DFT results

Formula	Symmetry	Case	Functional	Frequency below which heat is carried in 100 nm grains (50%) [cm-1]	Frequency below which heat is carried in 100 nm grains (90%) [cm-1]
ordered Sn0.5Ge0.5S	Pmc21	at 300 K	r2SCAN+rVV10	61	125
Y2O2(CN2) (yttrium oxycyanamide)	P-3m1	at 600 K	r2SCAN	110	213
Ga2InF9	P321	at 300 K	r2SCAN	64	267
IrPtCoO6	P-31c	at 300 K	r2SCAN+U	91	210